Compound  Space group  System  Functional  Remark  Result
Cs2RbYF6  P-1  -  hybrid DFT (HSE06)  -  calculated least direct gap 8.61 eV; calculated band gap with spin-orbit coupling 8.44 eV
TiMo2C2  C2/c  -  DFT (r2SCAN)  -  magnetic moment 0.00 μB/atom
TiB$_{3}$N$_{4}$  Pm, no. 6  -  DFT (r2SCAN)  -  lowest optical phonon at the zone centre (negative if imaginary) 203.8 cm⁻¹
In$_{5}$NSb$_{4}$  R3m, no. 160  -  PET-OMat-S (machine-learned potential)  -  formation energy 0.13 eV/atom
GeMoO4  I41md  -  BLYP  -  calculated band gap 0.00 eV
YRh$_{6}$Si$_{4}$  P$\bar{6}$m2, no. 187  -  DFT (r2SCAN)  metallic, and in good metals electrons carry most of the heat  bulk over shear modulus 2.24; longitudinal sound speed 6.39 km/s; transverse sound speed 3.38 km/s; mean sound speed 3.78 km/s; Debye temperature 463 K; minimum lattice thermal conductivity 1.2 W/(m K)
SrYCu$_{4}$  C2/m, no. 12  -  DFT (r2SCAN)  -  density 6.20 g/cm³; cohesive energy 3.69 eV/atom; states at Fermi level 0.541 per eV per atom
tin(IV) sulfite  P2$_{1}$/c, no. 14  electrons  HSE06+SOC  -  Seebeck coefficient at 900 K (doping 1e+18 per cm³) -685 μV/K; Seebeck coefficient at 900 K (doping 1e+19 per cm³) -487 μV/K; Seebeck coefficient at 900 K (doping 1e+20 per cm³) -291 μV/K; Seebeck coefficient at 900 K (doping 1e+21 per cm³) -116 μV/K
rock salt cadmium sulfide  Fm$\bar{3}$m, no. 225  In atom occupying a Cd lattice site (In$_\text{Cd}$), at the allowed chemical potentials that minimize its formation energy  r2SCAN with HSE06 band edges  Its formation energy is below zero at every Fermi level, so either the crystal takes up this defect in bulk, or a competing phase that would limit it isn't listed  formation energy with Fermi level in mid gap -0.82 eV
Ba$_{2}$Fe(HP$_{2}$O$_{7}$)(P$_{2}$O$_{7}$)  P1, no. 1  -  r2SCAN+U shifted to the HSE06 gap  -  refractive index at long wavelengths 1.69; electronic permittivity 2.87; refractive index at 589 nm 1.72; birefringence at long wavelengths 0.032; birefringence at 589 nm 0.034; Abbe number 43
CaMnTeO$_{6}$  P312, no. 149  -  r2SCAN+U  -  formation energy -2.05 eV/atom
Hf(AsO4)F  C2/m  electrons  r2SCAN+SOC  -  highest power factor over relaxation time (300 K) 12 ×10¹⁰ W/(m K² s); highest power factor over relaxation time (600 K) 25 ×10¹⁰ W/(m K² s); highest power factor over relaxation time (900 K) 33 ×10¹⁰ W/(m K² s)
strontium metaniobate(0 1 0)  Pbcn, no. 60  against: SiC  band alignment (HSE06, as a correction to r2SCAN)  -  barrier for electrons from cubic SiC by HSE06 1.41 eV; barrier for holes from cubic SiC by HSE06 1.85 eV; limiting barrier from cubic SiC by HSE06 at the most stable face 1.41 eV
ordered CdSe$_{0.75}$S$_{0.25}$  Pmn2$_{1}$, no. 31  O interstitial (O$_\text{i}$)  the study of a defect (r2SCAN, against HSE06's band edges)  -  defect's formation energy in mid-gap, under the growth that favours it 1.96 eV; interstitial's formation energy in mid-gap, from its element 0.06 eV
Li$_{4}$CuTaO$_{6}$  C2, no. 5  -  DFT (r2SCAN)  -  electron effective mass 15.00 m_e
SmPd₂Ga  Pnma  -  DFT (r2SCAN)  metallic, and in good metals electrons carry most of the heat  bulk over shear modulus 3.20; longitudinal sound speed 4.09 km/s; transverse sound speed 1.92 km/s; mean sound speed 2.16 km/s; Debye temperature 243 K; minimum lattice thermal conductivity 0.63 W/(m K)
B2 PtAl  Pm$\bar{3}$m, no. 221  -  MS1  -  density of states within about 0.4 eV of the Fermi level 0.332 states/eV per atom
Cs$_{2}$VI$_{5}$Cl  Cm, no. 8  -  r2SCAN+U+rVV10  -  mean Bader charge (Cs) 0.83 e; mean Bader charge (V) 1.55 e; mean Bader charge (I) -0.51 e; mean Bader charge (Cl) -0.64 e
Tl$_{3}$NpBr$_{7}$  Cm, no. 8  -  r2SCAN+rVV10  -  energy above hull 58 meV/atom; cohesive energy 3.28 eV/atom; density 6.32 g/cm³; formation energy with spin-orbit coupling -1.196 eV/atom
NiMn$_{2}$O$_{6}$  P$\bar{3}$1m, no. 162  -  r2SCAN+U+rVV10  -  electron density of states mass 2.9 m_e; effective density of conduction states at 300 K 1.2e+20 per cm³; distance to the next conduction band of its spin 0.00 eV; distance to the conduction bottom of the other spin 0.35 eV; hole mass 3.0 m_e; hole density of states mass 8.9 m_e
Ca$_{6}$HfO$_{8}$  Fm$\bar{3}$m, no. 225  Hf antisite on the Ca site (Hf$_\text{Ca}$)  r2SCAN with HSE06 band edges  -  zero phonon line (hole capture at charge +1) 5.03 eV; relaxation energy (hole capture at charge +1) 0.78 eV; mean phonon energy (hole capture at charge +1) 64 meV; lower bound on the Huang Rhys factor (hole capture at charge +1) 12.1; classical barrier to nonradiative capture (hole capture at charge +1) 5.79 eV; emission peak if radiative (hole capture at charge +1) 4.25 eV
Ir$_{2}$Zn$_{5}$Ga  Immm, no. 71  193Ir Mössbauer spectrum  DFT (r2SCAN)  -  isomer shift against Ir metal (Ir) -0.11 mm/s
KPdInCl$_{6}$  P312, no. 149  -  hybrid DFT (HSE06)  -  calculated band gap 2.74 eV
Cu$_{2}$CdGeTeS$_{3}$  Cm, no. 8  Fe atom occupying a Cu lattice site (Fe$_\text{Cu}$)  r2SCAN with HSE06 band edges  -  transition level above valence band (+1/0) 0.92 eV; transition level below conduction band (+1/0) 0.28 eV